Calculated properties

formula & system & theory & remark & defect formation energy ΔHD,q (q = -2, EF = EV) [eV] & defect formation energy ΔHD,q (q = -3, EF = EV) [eV] \\
\hline
3R-CuInO2 & In vacancy defect (Vac(In)), growth conditions most conducive to defect formation & r2SCAN with HSE06 band edges & further charges may be stable & 5.79 & 7.09 \\